First-principles data

HSE06 gives H_{i} in tetragonal In3AgP2Se2 (#115) a (+1/0) CTL above the VBM of 0.93 eV and a (+1/0) CTL below the CBM of 0.01 eV.

r2SCAN predicts that hexagonal GaSc6As2 (#189) has a d ln M/d ln V of 0.20 and a bulk modulus of 82.1 GPa.

r2SCAN predicts that tetragonal Pd4Mg8La (#139) has a formation energy from the elements of -0.5 eV per atom.

r2SCAN+rVV10 with HSE06 band edges predicts that Se_{Zn} in rhombohedral In2Zn3Se6 (#146) (remark: further charges may be stable) has a 0–0 transition energy for electron capture starting from charge state +1 of 1.44 eV, a Franck–Condon relaxation energy on electron trapping by the +1 charge state of 0.53 eV, a mean energy of the phonons coupled to electron capture by a center of charge +1 of 20 meV, a lower bound on the Huang–Rhys factor S for electron capture in charge state +1 of 26.5, a configuration-coordinate crossing-point barrier for electron capture by the +1 charge state of 0.39 eV and a free-to-bound emission peak (radiative electron capture, initial q = +1) of 0.91 eV.